Formula	Symmetry	System	Method	Remark	Result
Sr2Pd3AgSb4	#115	-	r²SCAN	-	width of the photon-energy range with hyperbolic dispersion 0.00 eV; avg. Im ε_inter for λ from 800 to 2500 nm 33
MnAl2AsO8	Cmmm	at 300 K	r2SCAN+U	-	phononic part of the thermal conductivity 32 W m⁻¹ K⁻¹; κ_lat without phonon-isotope scattering 32 W m⁻¹ K⁻¹; κ_ph with boundary scattering for 100 nm grains 17 W m⁻¹ K⁻¹; phonon thermal diffusivity 10 mm²/s; constant-volume heat capacity 3.10 MJ/(m³ K); heat-capacity-weighted anharmonic linewidth-to-frequency ratio in percent 0.81
amorphous Si3N4	-	As on N's site, mean over sites	HSE06	this method failed its lab check in oxides; a learned potential made the glass; the carrier often lies away from the defect	ε(0/−1) − E_v 3.17 eV; E_c − ε(0/−1) 1.04 eV
CdZnTe2	I-42d	interstitial Cd	r2SCAN+rVV10 with HSE06 band edges	further charges may be stable	zero-phonon line energy E_ZPL for capture of a hole by the defect with charge +1 1.09 eV; lattice relaxation energy for hole capture by the +1 charge state 0.33 eV; PL peak position for radiative hole capture by the +1 charge state 0.76 eV; emission linewidth at room temperature for hole capture by the +1 charge state 0.31 eV
Sr2BiGaO6	#87	-	r²SCAN	has imaginary modes	wavenumber of the most imaginary phonon mode -56 cm^-1; highest phonon frequency ω_max 711 cm^-1
Ba3SbP	#14	-	r²SCAN	-	isotropic average of the static dielectric tensor 19.3; average polar optical phonon energy ħω_po 21 meV; average phonon energy 12 meV
Cr2P5O15	P2/c	-	r2SCAN+U	-	electron DOS effective mass 6.0 m0; N_c at room temperature 3.7e+20 per cm³; splitting between the lowest CB and the next like-spin CB 0.00 eV; separation between E_c↑ and E_c↓ 2.51 eV; hole eff. mass 17 m0; hole density-of-states effective mass 8.4 m0
Ca5Mg	#123	-	r²SCAN	-	principal EFG component V_zz at the Mg site 0.05 ×10²¹ V/m²; electric field gradient asymmetry η at the magnesium nucleus 0.00; absolute value of the nuclear quadrupole coupling constant of magnesium 0.248 MHz; maximum magnesium nuclear quadrupole resonance (NQR) frequency 0.074 MHz
Ba2CrSe4	#62	-	r2SCAN+rVV10	-	Ba 5p PDOS per atom integrated over occupied states 6.0; DOS-weighted average of E − E_VBM over occupied Ba 5p states -13.24 eV; Cr 3d PDOS per atom integrated over occupied states 4.9; DOS-weighted average of E − E_VBM over occupied Cr 3d states -2.65 eV; Se 4p PDOS per atom integrated over occupied states 4.9; DOS-weighted average of E − E_VBM over occupied Se 4p states -2.55 eV
V3AsTe3	#176	at a temperature of 600 K	r²SCAN	-	phonon frequency below which 50% of the heat is carried 36 cm^-1; phonon frequency below which 90% of the heat is carried 101 cm^-1
ScMo2B4P	P-6m2	(0001) surface	r²SCAN	-	E_vac − E_F 5.54 eV
Cd2GeSiBi4	I-4	-	PBEsol	-	single-crystal elastic constant C33 50.59 GPa; single-crystal elastic constant C44 18.64 GPa; Poisson's ratio (Voigt–Reuss–Hill average) 0.345; polycrystalline longitudinal elastic wave velocity v_l 2.888 km s⁻¹; isotropic aggregate V_S 1.405 km s⁻¹; Debye temperature from elastic wave velocities 145.7 K
MgCdBr4	I-4	-	r2SCAN+U, scaled to measurement	-	r2SCAN+U-derived photon energy of Mn(II) emission 2.23 eV
Nb2WFe	#123	-	r²SCAN	-	principal EFG component V_zz at the Fe site -1.48 ×10²¹ V/m²; electric field gradient asymmetry η at the iron nucleus 0.00
Ti4NiAu	#123	-	r²SCAN	-	titanium 3d density of states at the Fermi energy per eV per titanium atom 0.61; nickel 3d density of states at the Fermi energy per eV per nickel atom 0.41; gold 5d density of states at the Fermi energy per eV per gold atom 0.089
FeIr2Co	#123	-	SevenNet-0 (machine-learned potential)	-	bulk modulus B_0 288 GPa
TiCu2Sb	#123	-	BLYP	-	formation energy -0.06 eV atom⁻¹
Ir2SnP	P21/c	-	r²SCAN	-	principal EFG component V_zz at the Sn site 17.5 ×10²¹ V/m²; electric field gradient asymmetry η at the tin nucleus 0.14; principal EFG component V_zz at the P site -5.90 ×10²¹ V/m²; electric field gradient asymmetry η at the phosphorus nucleus 0.82
Cu2PtSi	#44	-	r²SCAN	-	imaginary dielectric function ε_2 (interband only) at 0.5 eV 17; imaginary dielectric function ε_2 (interband only) at 0.75 eV 31; imaginary dielectric function ε_2 (interband only) at 1 eV 43; imaginary dielectric function ε_2 (interband only) at 1.25 eV 25; imaginary dielectric function ε_2 (interband only) at 1.5 eV 19; imaginary dielectric function ε_2 (interband only) at 2 eV 19
Y3Fe2Sn4	#2	-	r²SCAN	-	magnetization M 0.00 μB per atom
tantalum oxide nitride	#12	cobalt substituting for tantalum (Co_Ta), crystallographic site 4i, (x, y, z) = (0.19, 0, 0.8)	r2SCAN with HSE06 band edges	-	number of unpaired spins in charge state -4 2
K2SiAs2	#72	at a temperature of 600 K	r2SCAN+rVV10	-	median velocity of phonons carrying heat along the best-conducting direction 2.3 km s⁻¹; median τ of heat-carrying phonons along the κ_max direction 2.5 ps
Na3Cr(CO3)(PO4)	#11	-	r2SCAN+U	-	principal EFG component V_zz at the Cr site -3.77 ×10²¹ V/m²; electric field gradient asymmetry η at the chromium nucleus 0.22; absolute value of the nuclear quadrupole coupling constant of chromium 13.7 MHz; maximum chromium nuclear quadrupole resonance (NQR) frequency 6.89 MHz; principal EFG component V_zz at the C site 3.02 ×10²¹ V/m²; electric field gradient asymmetry η at the carbon nucleus 0.17
HfGeSe	#129	n-type conduction	HSE06 + SOC	-	Seebeck coefficient at room temperature and a carrier concentration of 1e+18 cm⁻³ 13 uV/K; Seebeck coefficient at room temperature and a carrier concentration of 1e+19 cm⁻³ 10 uV/K; Seebeck coefficient at room temperature and a carrier concentration of 1e+21 cm⁻³ -49 uV/K